DFT results

Calculations on Co5LiS8 (F-43m) with DFT-r2SCAN yield a heat capacity at constant volume (50 K) of 35 J/(mol K), a heat capacity at constant volume (100 K) of 127 J/(mol K), a heat capacity at constant volume (200 K) of 253 J/(mol K), a heat capacity at constant volume (298 K) of 300 J/(mol K), a heat capacity at constant volume (600 K) of 336 J/(mol K) and a heat capacity at constant volume (1000 K) of 344 J/(mol K). With DFT-r2SCAN, we obtain for Sr3ZnON2 (P4/mmm) a heat capacity at constant volume (50 K) of 38.5 J/(mol K), a heat capacity at constant volume (100 K) of 90.3 J/(mol K), a heat capacity at constant volume (200 K) of 135.1 J/(mol K), a heat capacity at constant volume (298 K) of 152.6 J/(mol K), a heat capacity at constant volume (600 K) of 168.0 J/(mol K) and a heat capacity at constant volume (1000 K) of 172.2 J/(mol K). With DFT-r2SCAN, we obtain for Ca5Si2N6 (C2/m) a heat capacity at constant volume (50 K) of 31 J/(mol K), a heat capacity at constant volume (100 K) of 94 J/(mol K), a heat capacity at constant volume (200 K) of 186 J/(mol K), a heat capacity at constant volume (298 K) of 238 J/(mol K), a heat capacity at constant volume (600 K) of 296 J/(mol K) and a heat capacity at constant volume (1000 K) of 313 J/(mol K). With r2SCAN+rVV10, we obtain for BaYAgTe2Se (Cmcm) a heat capacity at constant volume (50 K) of 78.0 J/(mol K), a heat capacity at constant volume (100 K) of 123.0 J/(mol K), a heat capacity at constant volume (200 K) of 142.2 J/(mol K), a heat capacity at constant volume (298 K) of 146.4 J/(mol K), a heat capacity at constant volume (600 K) of 148.8 J/(mol K) and a heat capacity at constant volume (1000 K) of 149.4 J/(mol K). Calculations on RuSr3NaO6 (R-3c) with DFT-r2SCAN yield a heat capacity at constant volume (50 K) of 37 J/(mol K), a heat capacity at constant volume (100 K) of 104 J/(mol K), a heat capacity at constant volume (200 K) of 189 J/(mol K), a heat capacity at constant volume (298 K) of 227 J/(mol K), a heat capacity at constant volume (600 K) of 261 J/(mol K) and a heat capacity at constant volume (1000 K) of 270 J/(mol K). Calculations on GaMgF6 (Fm-3m) with DFT-r2SCAN yield a heat capacity at constant volume (50 K) of 42.4 J/(mol K), a heat capacity at constant volume (100 K) of 95.2 J/(mol K), a heat capacity at constant volume (200 K) of 148.0 J/(mol K), a heat capacity at constant volume (298 K) of 170.4 J/(mol K), a heat capacity at constant volume (600 K) of 191.2 J/(mol K) and a heat capacity at constant volume (1000 K) of 196.0 J/(mol K). With DFT-r2SCAN, we obtain for PdMgBi2O6 (P21/c) a heat capacity at constant volume (50 K) of 38 J/(mol K), a heat capacity at constant volume (100 K) of 88 J/(mol K), a heat capacity at constant volume (200 K) of 164 J/(mol K), a heat capacity at constant volume (298 K) of 201 J/(mol K), a heat capacity at constant volume (600 K) of 235 J/(mol K) and a heat capacity at constant volume (1000 K) of 244 J/(mol K). Calculations on NiAgF6 (P21/c) with r2SCAN+U yield a heat capacity at constant volume (50 K) of 28.0 J/(mol K), a heat capacity at constant volume (100 K) of 78.4 J/(mol K), a heat capacity at constant volume (200 K) of 140.8 J/(mol K), a heat capacity at constant volume (298 K) of 168.0 J/(mol K), a heat capacity at constant volume (600 K) of 190.4 J/(mol K) and a heat capacity at constant volume (1000 K) of 196.0 J/(mol K). Calculations on arupite (Ni3(PO4)2·8H2O) with r2SCAN+U+rVV10 yield a heat capacity at constant volume (50 K) of 44 J/(mol K), a heat capacity at constant volume (100 K) of 163 J/(mol K), a heat capacity at constant volume (200 K) of 340 J/(mol K), a heat capacity at constant volume (298 K) of 459 J/(mol K), a heat capacity at constant volume (600 K) of 648 J/(mol K) and a heat capacity at constant volume (1000 K) of 751 J/(mol K). Calculations on YSi3 (I4/mmm) with DFT-r2SCAN yield a heat capacity at constant volume (50 K) of 16.8 J/(mol K), a heat capacity at constant volume (100 K) of 49.2 J/(mol K), a heat capacity at constant volume (200 K) of 80.0 J/(mol K), a heat capacity at constant volume (298 K) of 90.0 J/(mol K), a heat capacity at constant volume (600 K) of 97.2 J/(mol K) and a heat capacity at constant volume (1000 K) of 98.8 J/(mol K). Calculations on PtMn3S8 (R-3m) with r2SCAN+rVV10 yield a heat capacity at constant volume (50 K) of 44 J/(mol K), a heat capacity at constant volume (100 K) of 126 J/(mol K), a heat capacity at constant volume (200 K) of 228 J/(mol K), a heat capacity at constant volume (298 K) of 263 J/(mol K), a heat capacity at constant volume (600 K) of 289 J/(mol K) and a heat capacity at constant volume (1000 K) of 295 J/(mol K). With r2SCAN+rVV10, we obtain for orthorhombic antiperovskite Sr3SiO a heat capacity at constant volume (50 K) of 40.5 J/(mol K), a heat capacity at constant volume (100 K) of 79.5 J/(mol K), a heat capacity at constant volume (200 K) of 108.0 J/(mol K), a heat capacity at constant volume (298 K) of 116.5 J/(mol K), a heat capacity at constant volume (600 K) of 122.5 J/(mol K) and a heat capacity at constant volume (1000 K) of 124.0 J/(mol K). With DFT-r2SCAN, we obtain for RhIn2S4 (Imma) a heat capacity at constant volume (50 K) of 42.7 J/(mol K), a heat capacity at constant volume (100 K) of 93.8 J/(mol K), a heat capacity at constant volume (200 K) of 144.2 J/(mol K), a heat capacity at constant volume (298 K) of 159.6 J/(mol K), a heat capacity at constant volume (600 K) of 170.8 J/(mol K) and a heat capacity at constant volume (1000 K) of 172.9 J/(mol K). With r2SCAN+U, we obtain for CaNi4O8 (R-3m) a heat capacity at constant volume (50 K) of 18 J/(mol K), a heat capacity at constant volume (100 K) of 62 J/(mol K), a heat capacity at constant volume (200 K) of 161 J/(mol K), a heat capacity at constant volume (298 K) of 226 J/(mol K), a heat capacity at constant volume (600 K) of 294 J/(mol K) and a heat capacity at constant volume (1000 K) of 313 J/(mol K). Calculations on Cr2Se3S (P3m1) with r2SCAN+rVV10 yield a heat capacity at constant volume (50 K) of 30.6 J/(mol K), a heat capacity at constant volume (100 K) of 78.0 J/(mol K), a heat capacity at constant volume (200 K) of 122.4 J/(mol K), a heat capacity at constant volume (298 K) of 136.2 J/(mol K), a heat capacity at constant volume (600 K) of 145.8 J/(mol K) and a heat capacity at constant volume (1000 K) of 148.2 J/(mol K). Calculations on InLiCs2Cl6 (R-3m) with r2SCAN+rVV10 yield a heat capacity at constant volume (50 K) of 107 J/(mol K), a heat capacity at constant volume (100 K) of 179 J/(mol K), a heat capacity at constant volume (200 K) of 225 J/(mol K), a heat capacity at constant volume (298 K) of 238 J/(mol K), a heat capacity at constant volume (600 K) of 246 J/(mol K) and a heat capacity at constant volume (1000 K) of 248 J/(mol K).